Y2IrNiB2N2 [No. 115]; DFT-PBEsol; resistivity ρ at 300 K: 22.9 micro-ohm cm
Ba4Zn3Bi8 [No. 115]; r2SCAN+rVV10; number of 6p electrons per bismuth atom in filled states: 4.0; occupied Bi 6p band centre relative to EF: -1.90 eV